{"formula": "monoclinic PrSmNBr₃", "sg": "#12", "xc": "r2SCAN+rVV10", "average Bader volume of Pr [Å³]": 19.8, "average Bader volume of Sm [Å³]": 17.8, "average Bader volume of N [Å³]": 18.2, "average Bader volume of Br [Å³]": 35.7}
{"formula": "orthorhombic SrNiIn₄", "sg": "#63", "xc": "r2SCAN meta-GGA", "plasma energy ħω_p [eV]": 4.85, "v_F,rms [×10⁵ m/s]": 7.57, "figure of merit ρ_0λ [×10⁻¹⁶ Ω m²]": 16.9, "plasma frequency along the direction where it is lowest [eV]": 3.90, "ħω_p (max) [eV]": 5.88, "resistivity scaling figure of merit ρλ for the best axis [×10⁻¹⁶ Ω m²]": 12.0}